First-principles data

Formula, Space group, Theory, Remark, Result
rhombohedral Pt4Cu3, "R-3m, #166", r2SCAN, -, total spin moment 0.00 μB per formula unit
FeRhPd2, P4/mmm, TPSS, another spin order may be lower, total spin moment 4.58 μB/formula unit
HfTiIn5, Cmmm, r2SCAN, -, net moment m per formula unit 0.00 μ_B
marcasite chromium diantimonide, -, PBEsol, not the ground state, total spin moment 2.00 μB per formula unit
tetragonal Rh2CuSb, "I4/mmm, #139", r2SCAN+rVV10, -, net magnetic moment 0.00 μB per formula unit
orthorhombic copper manganese tin selenide, "Fmm2, #42", PBEsol, another spin order may be lower, net moment m per formula unit 4.73 μ_B
tetragonal copper(I) tetraiodomercurate(II), "I-4, #82", r2SCAN+D4, -, magnetic moment per formula unit 0.00 μB
rhombohedral MoSbF6, "R-3, #148", mBJ, another spin order may be lower, net moment m per formula unit 3.00 μ_B
tetragonal calcium hexafluorozirconate, "P42/m, #84", PBEsol, -, magnetic moment per formula unit 0.00 μB
hexagonal WVS4, "P-6m2, #187", PBEsol, -, magnetic moment 0.44 μB per formula unit
tetragonal Ca4CdO5, "I4/m, #87", r2SCAN+rVV10, -, magnetic moment per formula unit 0.00 μB
FeZr6Cl15, Im-3m, r2SCAN+rVV10, -, magnetic moment 1.00 μB per formula unit